Calculated properties

* tetragonal Sn₂AuCu₂Ag (space group I4mm): r2SCAN meta-GGA (remark: doubtful: two programs disagree under PBEsol) longest Ag–neighbour distance in the first coordination sphere 3.307 Å